Calculated properties

HSE06 run on GeOSr3 (Imma, orthorhombic) (remark: without LO-TO splitting) finished: top optical phonon = 343 cm-1
r²SCAN+U run on potassium chromium oxide (KCrO2) (R-3m, rhombohedral) (remark: without LO-TO splitting) finished: top optical phonon = 558 cm-1
HSE06+D3(BJ) run on Sb3AsO4F4 (P1) (remark: without LO-TO splitting) finished: top optical phonon = 774 cm-1
PBEsol run on barium yttrium silver selenide (BaYAgSe3) (Cmcm, orthorhombic) (remark: without LO-TO splitting) finished: top optical phonon = 193 cm-1
PET-OMAD-S (machine-learned potential) run on Al2As3BiIn2 (Amm2, orthorhombic) (remark: without LO-TO splitting) finished: top optical phonon = 331 cm-1
B3LYP run on copper manganese indium sulfide (CuMn2InS4) (I-42m, tetragonal), with the lattice vectors of CuMn2InSe4 (remark: without LO-TO splitting) finished: top optical phonon = 261 cm-1
SevenNet-l3i5 (machine-learned potential) run on GeO2Pb6Si (P4/mmm, tetragonal) (remark: without LO-TO splitting) finished: top optical phonon = 315 cm-1
r2SCAN run on Ti(PO4)F (C2/c) (remark: without LO-TO splitting) finished: top optical phonon = 1148 cm-1